First-principles data

BiAuSc<sub>2</sub>O<sub>6</sub> [Cm, no. 8] | PET-MAD, harmonic, at constant volume, on a structure that the potential relaxed and DFT didn't | harmonic phonon heat capacity at 298 K calculated with a machine-learned potential: 199 J/(mol K)